* Mo4 Ti3 (space group I4/mmm), under biaxial strain of -1.6% in the (001) plane: DFT (r2SCAN) out-of-plane strain ε⊥ for the (001) orientation 1.422 %
* Bi2 Cl1 La1 O4 (space group P4/mmm), under biaxial strain of -0.5% in the (001) plane: DFT (r2SCAN) out-of-plane strain ε⊥ for the (001) orientation 0.373 %
* Pd3 Sc2 Y1 (space group P4/mmm), under biaxial strain of +1.6% in the (001) plane: DFT (r2SCAN) out-of-plane strain ε⊥ for the (001) orientation -1.238 %
* CuSnSb2 (space group I-42d), +1.5% biaxial strain in the (001) plane: DFT (r2SCAN) out-of-plane strain ε⊥ for the (001) orientation -2.102 %
* Ta2MoPd9 (space group P4/mmm), +1.2% biaxial strain in the (001) plane: DFT (PBEsol) out-of-plane strain ε⊥ for the (001) orientation -1.408 %